DFT results

GGA-PBEsol predicts that Bi5Eu2In (I4/mmm) (remark: not the ground state) has a magnetic moment per formula unit of 13.62 μB.

r²SCAN+rVV10 gives Cl3HgNa (Pnma) a magnetic moment per formula unit of 0.00 μB.

WC gives Fe3MnNi4 (I4/mmm) a magnetic moment per formula unit of 13.35 μB.

BLYP gives NbO4V (Cmmm) (remark: other calculations of this phase find no net moment) a magnetic moment per formula unit of 1.80 μB.

r²SCAN predicts that AlMg4NbRh4 (Cmmm) has a magnetic moment per formula unit of 0.00 μB.

r²SCAN predicts that Bi2CoO6 (P-31m) (remark: other calculations of this phase find no net moment) has a magnetic moment per formula unit of 3.06 μB.

r²SCAN+U gives MgNiMn2O6 (R-3) a magnetic moment per formula unit of 4.0 μB.

r²SCANh predicts that Ba15Cu16O24Sr (Cm) has a magnetic moment per formula unit of 0.00 μB.

r²SCAN predicts that HgO4Pt3 (Cmmm) has a magnetic moment per formula unit of 0.00 μB.

r²SCAN gives YAgS2 (Pnma) a magnetic moment per formula unit of 0.00 μB.

LDA gives Hg2MnS2Se2Zn (P1) a magnetic moment per formula unit of 0.00 μB.

r²SCAN gives LiN4Ta3 (P-3m1) a magnetic moment per formula unit of 0.00 μB.